Within Meep, on r2SCAN, orthorhombic OsRuReB₆ (space group Ama2, orthorhombic) is found to have a 248 nm extinction ratio as a wire-grid polarizer of 40.5 dB and a WGP transmission T (λ = 248 nm) of 40 %.
Within Meep, on r2SCAN+rVV10, laitakarite (Bi₄Se₃) is found to have a 248 nm extinction ratio as a wire-grid polarizer of 18.2 dB and a WGP transmission T (λ = 248 nm) of 49 %.
Sr5Ir6O18 (space group Im-3) was studied in Meep, on r2SCAN, where its 248 nm extinction ratio as a wire-grid polarizer equals 18.0 dB and its WGP transmission T (λ = 248 nm) equals 54 %.